Simulation summary

r2SCAN gives orthorhombic strontium magnesium manganese nitride SrMg2MnN4 (Pmn21, orthorhombic) a states at the Fermi level per eV per atom of its element (Sr 4d) of 0.034, a states at the Fermi level per eV per atom of its element (Mn 3d) of 0.31 and a states at the Fermi level per eV per atom of its element (N 2p) of 0.084.

r2SCAN gives Ru2Rh3Pt (Cmcm) a states at the Fermi level per eV per atom of its element (Ru 4d) of 1.12, a states at the Fermi level per eV per atom of its element (Rh 4d) of 1.07 and a states at the Fermi level per eV per atom of its element (Pt 5d) of 0.71.

r2SCAN predicts that Pt9CuAl2 (P4/mmm) has a states at the Fermi level per eV per atom of its element (Pt 5d) of 0.90, a states at the Fermi level per eV per atom of its element (Cu 3d) of 0.47 and a states at the Fermi level per eV per atom of its element (Al 3p) of 0.13.

r2SCAN predicts that orthorhombic Zr-Ni-Ru compound Zr6NiRu5 (Immm, orthorhombic) has a states at the Fermi level per eV per atom of its element (Zr 4d) of 0.31, a states at the Fermi level per eV per atom of its element (Ni 3d) of 0.56 and a states at the Fermi level per eV per atom of its element (Ru 4d) of 0.21.

r2SCAN+rVV10 gives monoclinic chromium tantalum sulfide CrTaS4 (P2/m, monoclinic) a states at the Fermi level per eV per atom of its element (Cr 3d) of 0.021, a states at the Fermi level per eV per atom of its element (Ta 5d) of 0.058 and a states at the Fermi level per eV per atom of its element (S 3p) of 0.045.

r2SCAN predicts that cubic Sc-Ir-Ag compound Sc4IrAg (F-43m, cubic) has a states at the Fermi level per eV per atom of its element (Sc 3d) of 1.09, a states at the Fermi level per eV per atom of its element (Ir 5d) of 0.19 and a states at the Fermi level per eV per atom of its element (Ag 4d) of 0.038.

r2SCAN+U predicts that monoclinic silver nickel rhodium oxide Ag2NiRhO4 (P2/m, monoclinic) has a states at the Fermi level per eV per atom of its element (Ag 4d) of 0.11, a states at the Fermi level per eV per atom of its element (Ni 3d) of 0.16, a states at the Fermi level per eV per atom of its element (Rh 4d) of 1.41 and a states at the Fermi level per eV per atom of its element (O 2p) of 0.29.

r2SCAN predicts that rhombohedral Sc-Cu-Ag-Al compound Sc4Cu2AgAl (R-3m, rhombohedral) has a states at the Fermi level per eV per atom of its element (Sc 3d) of 0.89, a states at the Fermi level per eV per atom of its element (Cu 3d) of 0.14, a states at the Fermi level per eV per atom of its element (Ag 4d) of 0.048 and a states at the Fermi level per eV per atom of its element (Al 3p) of 0.33.

r2SCAN gives tetragonal neodymium iridium germanide NdIr2Ge2 (P4/nmm, tetragonal) a states at the Fermi level per eV per atom of its element (Nd 5d) of 0.66, a states at the Fermi level per eV per atom of its element (Ir 5d) of 0.44, a states at the Fermi level per eV per atom of its element (Ge 4s) of 0.043 and a states at the Fermi level per eV per atom of its element (Ge 4p) of 0.34.

r2SCAN predicts that orthorhombic Mg-Ag-Zn compound Mg3AgZn (Pmmn, orthorhombic) has a states at the Fermi level per eV per atom of its element (Ag 4d) of 0.027 and a states at the Fermi level per eV per atom of its element (Zn 3d) of 0.005.

r2SCAN+rVV10 predicts that SrSn3Sb4 (Pnma) has a states at the Fermi level per eV per atom of its element (Sr 4d) of 0.017, a states at the Fermi level per eV per atom of its element (Sn 5s) of 0.007, a states at the Fermi level per eV per atom of its element (Sn 5p) of 0.012, a states at the Fermi level per eV per atom of its element (Sb 5s) of 0.004 and a states at the Fermi level per eV per atom of its element (Sb 5p) of 0.020.

r2SCAN predicts that Ca2NiGa3 (P63/mmc) has a states at the Fermi level per eV per atom of its element (Ca 3d) of 0.26, a states at the Fermi level per eV per atom of its element (Ni 3d) of 0.46, a states at the Fermi level per eV per atom of its element (Ga 4s) of 0.050 and a states at the Fermi level per eV per atom of its element (Ga 4p) of 0.30.

r2SCAN gives SrPd2Sb2 (P21/m) a states at the Fermi level per eV per atom of its element (Sr 4d) of 0.33, a states at the Fermi level per eV per atom of its element (Pd 4d) of 0.27, a states at the Fermi level per eV per atom of its element (Sb 5s) of 0.047 and a states at the Fermi level per eV per atom of its element (Sb 5p) of 0.46.

r2SCAN predicts that Ca2CuZn (Amm2) has a states at the Fermi level per eV per atom of its element (Ca 3d) of 0.58, a states at the Fermi level per eV per atom of its element (Cu 3d) of 0.059 and a states at the Fermi level per eV per atom of its element (Zn 3d) of 0.006.

r2SCAN predicts that monoclinic Ra2Yb(BO3)2 (C2/m, monoclinic) has a states at the Fermi level per eV per atom of its element (Ra 6d) of 0.004, a states at the Fermi level per eV per atom of its element (Yb 5d) of 0.00, a states at the Fermi level per eV per atom of its element (Yb 4f) of 1.09, a states at the Fermi level per eV per atom of its element (B 2p) of 0.001 and a states at the Fermi level per eV per atom of its element (O 2p) of 0.001.

r2SCAN gives HfPd6Te (P4/mmm) a states at the Fermi level per eV per atom of its element (Hf 5d) of 0.50, a states at the Fermi level per eV per atom of its element (Pd 4d) of 0.35, a states at the Fermi level per eV per atom of its element (Te 5s) of 0.030 and a states at the Fermi level per eV per atom of its element (Te 5p) of 1.15.